Calculated properties

Crystal	Symmetry	Theory	Result
PKU-5 (Al4B6O15)	-	r2SCAN	density ρ 2.80 g/cm^3; energy relative to competing phases -7 meV/atom; cohesive energy of the solid 6.65 eV/atom
ZnNi4	I4/m, No. 87	r2SCAN	absorption cross section per unit volume of a small sphere in water from 400 to 700 nm 17 μm²/μm³; absorption cross section per unit volume of a small sphere in water from 700 to 1350 nm 3.5 μm²/μm³